Simulation summary

Compound	Symmetry	Theory	Modulus of elasticity in shear [GPa]	Young's modulus [GPa]	Poisson's ratio (μ)	Mass per unit volume [g cm⁻³]	Bulk modulus (K) [GPa]	Elastic anisotropy index Aᵁ
CaLa2CBi	P4/mmm	r2SCAN+rVV10	42.2	103	0.22	6.57	62.3	0.15
cubic Ag3BiO4	P-43n, No. 218	r2SCAN	10.7	31.0	0.46	8.59	115	4.5